DFT results

trigonal K3CdPu2O9 [P-3m1] by DFT-r2SCAN => energy above the hull (EAH) 36 meV per atom, E_coh 4.63 eV per atom, calculated density 6.31 g/cm^3, formation energy E_f calculated with spin–orbit coupling (SOC) -2.328 eV per atom
tetragonal K2TiCl5 [P4/mmm] by DFT-PBEsol => volume per atom 28 Å³ per atom
CrNbCN [R3m] by rev-vdW-DF2 => electronic density of states near the Fermi level (within about 0.4 eV) 0.452 states/eV per atom, degree of spin polarisation around EF 16.03 %, largest single-site spin moment (m_max) 2.106 Bohr magnetons
orthorhombic ZrTi2Ni [Cmcm] by DFT-r2SCAN => modulus of rigidity (G) 32 GPa, Young's modulus 88 GPa